DFT results

According to DFT (PBE), RuNi3Si4 (Pm) has a unit cell volume of 100.9 Å³ and a number of formula units Z of 1.